r2SCAN+rVV10 gives tetragonal MgSr2BaO in P4/mmm, #123 a formation energy relative to the convex hull of 90 meV/atom, a crystal binding energy relative to isolated atoms of 3.32 eV atom⁻¹, a D(EF) of 0.58 per eV per atom, an unrenormalized Sommerfeld coefficient γ0 of 6.85 mJ/(mol K²) and a volumetric mass density of 3.77 g/cm³.

r2SCAN predicts that hexagonal Pb3Zr5Ge in P63/mcm, #193 has a formation energy relative to the convex hull of 0.0 meV/atom, a crystal binding energy relative to isolated atoms of 5.11 eV atom⁻¹, a D(EF) of 0.56 per eV per atom, an unrenormalized Sommerfeld coefficient γ0 of 11.79 mJ/(mol K²), a volumetric mass density of 9.56 g/cm³ and a ΔHf (incl. SOC) of -0.584 eV atom⁻¹.